Calculated properties

Crystal  Symmetry  System  Theory  Remark  Result
Cu2HgGeTe2S2  Fmm2  electrons  HSE06 + SOC  -  Seebeck coefficient α for a doping density of 1e+18/cm³ at 900 K -176 μV K⁻¹; Seebeck coefficient α for a doping density of 1e+19/cm³ at 900 K -249 μV K⁻¹; Seebeck coefficient α for a doping density of 1e+20/cm³ at 900 K -122 μV K⁻¹
InAlO3  P63/mmc  conduction-band electrons  HSE06 + SOC  -  Seebeck coefficient α for a doping density of 1e+18/cm³ at 900 K -482 μV K⁻¹; Seebeck coefficient α for a doping density of 1e+19/cm³ at 900 K -287 μV K⁻¹; Seebeck coefficient α for a doping density of 1e+20/cm³ at 900 K -120 μV K⁻¹
KAs4O6Br  P6/mmm  electrons  HSE06 + SOC  -  Seebeck coefficient α for a doping density of 1e+18/cm³ at 900 K -754 μV K⁻¹; Seebeck coefficient α for a doping density of 1e+19/cm³ at 900 K -556 μV K⁻¹; Seebeck coefficient α for a doping density of 1e+20/cm³ at 900 K -359 μV K⁻¹; Seebeck coefficient α for a doping density of 1e+21/cm³ at 900 K -172 μV K⁻¹
Sn2O3  C2/m  conduction-band electrons  r²SCAN + SOC  -  Seebeck coefficient α for a doping density of 1e+18/cm³ at 900 K -572 μV K⁻¹; Seebeck coefficient α for a doping density of 1e+19/cm³ at 900 K -375 μV K⁻¹; Seebeck coefficient α for a doping density of 1e+20/cm³ at 900 K -191 μV K⁻¹; Seebeck coefficient α for a doping density of 1e+21/cm³ at 900 K -91 μV K⁻¹
Bi2Sb2S3  R-3m  hole-type charge carriers  r²SCAN + SOC  The undoped crystal's own electrons and holes change the coefficient by 10 μV/K or more up to 10¹⁸ per cm³ at 300 K, up to 10²⁰ at 600 K and up to 10²⁰ at 900 K, and the second set's often at heavier doping and lower temperature too. Those values, of which some even have their sign reversed, hang on the gap, and on giving electrons and holes the same relaxation time. r2SCAN usually makes a gap too narrow. HSE06 gives these bands a gap of 0.20 eV  Seebeck coefficient α for a doping density of 1e+18/cm³ at 900 K -36 μV K⁻¹; Seebeck coefficient α for a doping density of 1e+19/cm³ at 900 K -16 μV K⁻¹; Seebeck coefficient α for a doping density of 1e+20/cm³ at 900 K 118 μV K⁻¹; Seebeck coefficient α for a doping density of 1e+21/cm³ at 900 K 70 μV K⁻¹
CuGa(SO4)2  C2/m  conduction-band electrons  r²SCAN + SOC  -  Seebeck coefficient α for a doping density of 1e+18/cm³ at 900 K -563 μV K⁻¹; Seebeck coefficient α for a doping density of 1e+19/cm³ at 900 K -366 μV K⁻¹; Seebeck coefficient α for a doping density of 1e+20/cm³ at 900 K -180 μV K⁻¹
Ba2HfSe2S2  I4/mmm  electrons  r²SCAN + SOC  The undoped crystal's own electrons and holes change the coefficient by 10 μV/K or more up to 10¹⁸ per cm³ at 900 K, and the second set's often at heavier doping and lower temperature too. Those values hang on the gap, and on giving electrons and holes the same relaxation time. r2SCAN usually makes a gap too narrow. HSE06 gives these bands a gap of 1.27 eV  Seebeck coefficient α for a doping density of 1e+18/cm³ at 900 K -466 μV K⁻¹; Seebeck coefficient α for a doping density of 1e+19/cm³ at 900 K -344 μV K⁻¹; Seebeck coefficient α for a doping density of 1e+20/cm³ at 900 K -150 μV K⁻¹
TiRuRhGa  F-43m  conduction-band electrons  r²SCAN + SOC  The undoped crystal's own electrons and holes change the coefficient by 10 μV/K or more up to 10²¹ per cm³ at 300 K, up to 10²¹ at 600 K and up to 10²¹ at 900 K, and the second set's often at heavier doping and lower temperature too. Those values hang on the overlap, and on giving electrons and holes the same relaxation time. HSE06 gives these bands a gap of 0.09 eV  Seebeck coefficient α for a doping density of 1e+18/cm³ at 900 K -9 μV K⁻¹; Seebeck coefficient α for a doping density of 1e+19/cm³ at 900 K -11 μV K⁻¹; Seebeck coefficient α for a doping density of 1e+20/cm³ at 900 K -24 μV K⁻¹; Seebeck coefficient α for a doping density of 1e+21/cm³ at 900 K -84 μV K⁻¹
warwickite MgScO(BO3)  -  conduction-band electrons  r²SCAN + SOC  -  Seebeck coefficient α for a doping density of 1e+18/cm³ at 900 K -757 μV K⁻¹; Seebeck coefficient α for a doping density of 1e+19/cm³ at 900 K -558 μV K⁻¹; Seebeck coefficient α for a doping density of 1e+20/cm³ at 900 K -360 μV K⁻¹; Seebeck coefficient α for a doping density of 1e+21/cm³ at 900 K -164 μV K⁻¹
RbSbS2  P-1  hole-type charge carriers  HSE06 + SOC  -  Seebeck coefficient α for a doping density of 1e+18/cm³ at 900 K 807 μV K⁻¹; Seebeck coefficient α for a doping density of 1e+19/cm³ at 900 K 609 μV K⁻¹; Seebeck coefficient α for a doping density of 1e+20/cm³ at 900 K 411 μV K⁻¹; Seebeck coefficient α for a doping density of 1e+21/cm³ at 900 K 216 μV K⁻¹
SbB2O4F  P32  hole-type charge carriers  r²SCAN + SOC  -  Seebeck coefficient α for a doping density of 1e+18/cm³ at 900 K 795 μV K⁻¹; Seebeck coefficient α for a doping density of 1e+19/cm³ at 900 K 597 μV K⁻¹; Seebeck coefficient α for a doping density of 1e+20/cm³ at 900 K 399 μV K⁻¹; Seebeck coefficient α for a doping density of 1e+21/cm³ at 900 K 204 μV K⁻¹
SrCuAs  P63/mmc  conduction-band electrons  r²SCAN + SOC  The undoped crystal's own electrons and holes change the coefficient by 10 μV/K or more up to 10¹⁹ per cm³ at 300 K, up to 10²⁰ at 600 K and up to 10²⁰ at 900 K, and the second set's often at heavier doping and lower temperature too. Those values, of which some even have their sign reversed, hang on the gap, and on giving electrons and holes the same relaxation time. r2SCAN usually makes a gap too narrow. HSE06 gives these bands a gap of 0.49 eV  Seebeck coefficient α for a doping density of 1e+18/cm³ at 900 K 50 μV K⁻¹; Seebeck coefficient α for a doping density of 1e+19/cm³ at 900 K 37 μV K⁻¹; Seebeck coefficient α for a doping density of 1e+20/cm³ at 900 K -87 μV K⁻¹; Seebeck coefficient α for a doping density of 1e+21/cm³ at 900 K -148 μV K⁻¹
SrNiC2  Amm2  electrons  r²SCAN + SOC  The undoped crystal's own electrons and holes change the coefficient by 10 μV/K or more up to 10¹⁹ per cm³ at 300 K, up to 10²⁰ at 600 K and up to 10²⁰ at 900 K, and the second set's often at heavier doping and lower temperature too. Those values hang on the gap, and on giving electrons and holes the same relaxation time. r2SCAN usually makes a gap too narrow. HSE06 gives these bands a gap of 0.51 eV  Seebeck coefficient α for a doping density of 1e+18/cm³ at 900 K -42 μV K⁻¹; Seebeck coefficient α for a doping density of 1e+19/cm³ at 900 K -48 μV K⁻¹; Seebeck coefficient α for a doping density of 1e+20/cm³ at 900 K -104 μV K⁻¹; Seebeck coefficient α for a doping density of 1e+21/cm³ at 900 K -150 μV K⁻¹
α-HIO3  -  hole-type charge carriers  r²SCAN + SOC  -  Seebeck coefficient α for a doping density of 1e+18/cm³ at 900 K 811 μV K⁻¹; Seebeck coefficient α for a doping density of 1e+19/cm³ at 900 K 613 μV K⁻¹; Seebeck coefficient α for a doping density of 1e+20/cm³ at 900 K 415 μV K⁻¹; Seebeck coefficient α for a doping density of 1e+21/cm³ at 900 K 219 μV K⁻¹
YCrO4F  C2/m  conduction-band electrons  HSE06 + SOC  -  Seebeck coefficient α for a doping density of 1e+18/cm³ at 900 K -740 μV K⁻¹; Seebeck coefficient α for a doping density of 1e+19/cm³ at 900 K -542 μV K⁻¹; Seebeck coefficient α for a doping density of 1e+20/cm³ at 900 K -346 μV K⁻¹; Seebeck coefficient α for a doping density of 1e+21/cm³ at 900 K -166 μV K⁻¹
NaIO2F2  Cmcm  hole-type charge carriers  HSE06 + SOC  -  Seebeck coefficient α for a doping density of 1e+18/cm³ at 900 K 860 μV K⁻¹; Seebeck coefficient α for a doping density of 1e+19/cm³ at 900 K 661 μV K⁻¹; Seebeck coefficient α for a doping density of 1e+20/cm³ at 900 K 463 μV K⁻¹; Seebeck coefficient α for a doping density of 1e+21/cm³ at 900 K 262 μV K⁻¹
Ru2ZrSi  Fm-3m  conduction-band electrons  r²SCAN + SOC  The undoped crystal's own electrons and holes change the coefficient by 10 μV/K or more up to 10¹⁹ per cm³ at 600 K and up to 10²⁰ at 900 K, and the second set's often at heavier doping and lower temperature too. Those values, of which some even have their sign reversed, hang on the gap, and on giving electrons and holes the same relaxation time. HSE06 gives these bands a gap of 0.89 eV  Seebeck coefficient α for a doping density of 1e+18/cm³ at 900 K 116 μV K⁻¹; Seebeck coefficient α for a doping density of 1e+19/cm³ at 900 K 48 μV K⁻¹; Seebeck coefficient α for a doping density of 1e+20/cm³ at 900 K -316 μV K⁻¹; Seebeck coefficient α for a doping density of 1e+21/cm³ at 900 K -202 μV K⁻¹
BaLa2ZnO5  I4/mcm  conduction-band electrons  r²SCAN + SOC  -  Seebeck coefficient α for a doping density of 1e+18/cm³ at 900 K -640 μV K⁻¹; Seebeck coefficient α for a doping density of 1e+19/cm³ at 900 K -442 μV K⁻¹; Seebeck coefficient α for a doping density of 1e+20/cm³ at 900 K -248 μV K⁻¹; Seebeck coefficient α for a doping density of 1e+21/cm³ at 900 K -82 μV K⁻¹
ScI3  R-3  electrons  r²SCAN + SOC  -  Seebeck coefficient α for a doping density of 1e+18/cm³ at 900 K -816 μV K⁻¹; Seebeck coefficient α for a doping density of 1e+19/cm³ at 900 K -618 μV K⁻¹; Seebeck coefficient α for a doping density of 1e+20/cm³ at 900 K -419 μV K⁻¹; Seebeck coefficient α for a doping density of 1e+21/cm³ at 900 K -219 μV K⁻¹
Sr6CaHf(BO3)6  R-3  hole-type charge carriers  HSE06 + SOC  The holes are so heavy that they may hop rather than move in bands, which the calculation assumes  Seebeck coefficient α for a doping density of 1e+18/cm³ at 900 K 847 μV K⁻¹; Seebeck coefficient α for a doping density of 1e+19/cm³ at 900 K 648 μV K⁻¹; Seebeck coefficient α for a doping density of 1e+20/cm³ at 900 K 450 μV K⁻¹; Seebeck coefficient α for a doping density of 1e+21/cm³ at 900 K 252 μV K⁻¹
AgRhS2  P21/m  conduction-band electrons  HSE06 + SOC  -  Seebeck coefficient α for a doping density of 1e+18/cm³ at 900 K -657 μV K⁻¹; Seebeck coefficient α for a doping density of 1e+19/cm³ at 900 K -460 μV K⁻¹; Seebeck coefficient α for a doping density of 1e+20/cm³ at 900 K -266 μV K⁻¹; Seebeck coefficient α for a doping density of 1e+21/cm³ at 900 K -108 μV K⁻¹
In2SiTe6  C2/c  electrons  r²SCAN + SOC  The undoped crystal's own electrons and holes change the coefficient by 10 μV/K or more up to 10¹⁹ per cm³ at 900 K, and the second set's often at heavier doping and lower temperature too. Those values hang on the gap, and on giving electrons and holes the same relaxation time. r2SCAN usually makes a gap too narrow. HSE06 gives these bands a gap of 1.22 eV  Seebeck coefficient α for a doping density of 1e+18/cm³ at 900 K -345 μV K⁻¹; Seebeck coefficient α for a doping density of 1e+19/cm³ at 900 K -460 μV K⁻¹; Seebeck coefficient α for a doping density of 1e+20/cm³ at 900 K -280 μV K⁻¹; Seebeck coefficient α for a doping density of 1e+21/cm³ at 900 K -94 μV K⁻¹
BaCa2S3  P-3m1  hole-type charge carriers  r²SCAN + SOC  -  Seebeck coefficient α for a doping density of 1e+18/cm³ at 900 K 708 μV K⁻¹; Seebeck coefficient α for a doping density of 1e+19/cm³ at 900 K 510 μV K⁻¹; Seebeck coefficient α for a doping density of 1e+20/cm³ at 900 K 318 μV K⁻¹; Seebeck coefficient α for a doping density of 1e+21/cm³ at 900 K 152 μV K⁻¹
KMnO4  Pnma  hole-type charge carriers  HSE06 + SOC  The holes are so heavy that they may hop rather than move in bands, which the calculation assumes  Seebeck coefficient α for a doping density of 1e+18/cm³ at 900 K 858 μV K⁻¹; Seebeck coefficient α for a doping density of 1e+19/cm³ at 900 K 660 μV K⁻¹; Seebeck coefficient α for a doping density of 1e+20/cm³ at 900 K 462 μV K⁻¹; Seebeck coefficient α for a doping density of 1e+21/cm³ at 900 K 265 μV K⁻¹